r2SCAN+rVV10 predicts that P42/mnm RuO2(100) on I-42d ZnSnSb2(110) (remark: this method failed a lab check: work of separation) has a W_sep of 1.30 J/m². DFT (r2SCAN) predicts that RbB3O5 (P212121) has a B/G of 1.33, a longitudinal speed of sound of 4.42 km s⁻¹, a sound velocity vT (shear mode) of 2.71 km s⁻¹, a Debye velocity of 2.99 km s⁻¹, a characteristic Debye temperature Θ of 381 K and a glass limit of κ_lat of 1.0 W/(m·K). hybrid DFT (HSE06) gives Na₃VOS₃ (Cmc2₁) an electronic contribution to the dielectric constant of 3.71, an index of refraction of 1.93, a birefringence of 0.242, a reflectance R (hν < Eg) of 0.100 and an electronic polarizability of 19.1 Å³ per formula unit. DFT (r2SCAN) gives La₂Pd₃CuGe₄ (lanthanum palladium copper germanide) (P-4m2) a modulus of elasticity in shear of 41.9 GPa, a modulus of elasticity in tension of 112 GPa, a lateral contraction ratio ν of 0.34, a mass density of 8.22 g/cm^3, a modulus of hydrostatic compression of 113 GPa and a universal anisotropy of 0.47.